Simulation summary

Within r2SCAN, orthorhombic CaPoO3 (Pnma) is found to have a unit cell volume of 301.6 Å³ and a number of formula units Z of 4.
HgCdTeS (R3m) was studied in r2SCAN+rVV10, where its unit cell volume (hexagonal axes) equals 356.9 Å³ and its number of atoms in the cell equals 12.
rhombohedral MgLa2TaO6 (R-3) was studied in r2SCAN, where its unit cell volume (hexagonal axes, Z = 3) equals 380.6 Å³.
orthorhombic Cu2ZnTi2Ta2O12 (Pnn2) was studied in r2SCAN+U, where its unit cell volume equals 415.0 Å³ and its number of formula units Z equals 2.
Within r2SCAN+rVV10, tetragonal BaLa2Se4 (I-42d) is found to have a unit cell volume (28 atoms) of 792.7 Å³.
monoclinic PtAg3Cu4 (Cm) was studied in PBEsol, where its unit cell volume (Z = 2) equals 223.1 Å³.
rhombohedral Ag2CaSnCl6 (R3) was studied in PBEsol, where its unit cell volume (hexagonal axes, 30 atoms) equals 765.0 Å³.
tetragonal NbCo8 (I4/mmm) was studied in PBEsol, where its unit cell volume equals 198.5 Å³ and its number of atoms in the cell equals 18.